DFT results

Compound & Space group & Method & Remark & Result \\
\hline
orthorhombic MnCuIn2S4 & Amm2, orthorhombic & DFT (r2SCAN) & another spin order may be lower & net magnetisation per formula unit 4.36 μB \\
monoclinic BiYCl6 & P21/m, monoclinic & r²SCAN+rVV10 & - & total spin moment 0.00 μB per formula unit \\
orthorhombic Rh4YGe2 & Pnma, orthorhombic & DFT (r2SCAN) & - & total magnetic moment per formula unit 0.00 μB \\
rhombohedral Ni2PtCo4 & R3m, rhombohedral & EV93 & another spin order may be lower & magnetic moment 8.71 μB per formula unit \\
ε-FeO(OH) & Pmn21 & r²SCAN+U+rVV10 & - & magnetic moment 0.00 μB per formula unit \\
L21 SnVCo2 & - & DFT (r2SCAN) & - & net magnetic moment 3.0 μB/formula unit \\
triclinic MnTlLi2Br6 & P-1, triclinic & HSEsol & another spin order may be lower & total magnetic moment 4.0 μB per formula unit \\
La3RhO7 & Cmcm & DFT-PBEsol & - & total magnetic moment 2.00 μB per formula unit \\
trigonal V3S2Se4 & P-3m1, trigonal & r²SCAN+D3(BJ) & another spin order may be lower & net magnetisation per formula unit 3.15 μB \\
Cd2In3MnS8 & R-3m & MS2 & another spin order may be lower & magnetic moment 4.00 μB per formula unit \\
GeTeSe & Pmmn & r²SCAN+rVV10 & - & magnetic moment 0.00 μB/formula unit \\
TiVO3 & Pm-3m & SCAN & not the ground state & net magnetic moment 3.00 μB per formula unit \\
CuSbF6 & P3m1 & DFT-PBEsol & another spin order may be lower & total spin moment 0.66 μB per formula unit \\
orthorhombic MoNaO3 & Cmcm, orthorhombic & SCAN & - & net magnetic moment 0.00 μB per formula unit \\
hexagonal LiI3 & P-62c, hexagonal & r²SCAN+D4 & - & net magnetic moment 0.00 μB per formula unit \\
α-V2Mn2O7 & P-1, triclinic & r²SCAN+U & - & net magnetic moment 10.00 μB/formula unit \\
trigonal Co2Fe7 & P-3m1, trigonal & DFT (r2SCAN) & - & net magnetic moment 22.1 μB per formula unit \\
trigonal ScFe2F9 & P-3m1, trigonal & r²SCAN+U & - & magnetic moment 0.00 μB/formula unit \\
C16H8Cl2CuN2O4 & P21 & r²SCAN+rVV10 & - & total magnetic moment 1.00 μB/formula unit \\
orthorhombic InPdCa & Pnma, orthorhombic & r²SCAN+rVV10 & - & total spin moment 0.00 μB/formula unit \\
TiNbVN3 & Imm2 & r²SCAN+rVV10 & another spin order may be lower & magnetic moment per formula unit 1.58 μB \\
tetragonal PdPtFeTa & I-4m2, tetragonal & HSEsol & another spin order may be lower & magnetic moment 2.14 μB per formula unit \\
tetragonal AgRbTe & P4/nmm, tetragonal & HSE06+D3 & - & total spin moment per formula unit 0.00 μB \\
monoclinic Ge3As2P & C2/m, monoclinic & r²SCAN+rVV10 & - & net magnetisation per formula unit 0.00 μB \\